Calculated properties

## GaInCu$_{2}$O$_{4}$ (P-3m1, No. 164)
DFT-r2SCAN results
conventional cell volume: 98.40 Å³
number of formula units Z: 1